{"compound": "SnIn2Sb3", "space_group": "Cc", "method": "r2SCAN+rVV10", "energy above hull [meV/atom]": 107, "cohesive energy [eV/atom]": 2.89, "states at Fermi level [per eV per atom]": 0.33, "unenhanced Sommerfeld coefficient [mJ/(mol K²)]": 4.74, "density [g/cm³]": 5.53, "formation energy with spin-orbit coupling [eV/atom]": -0.032}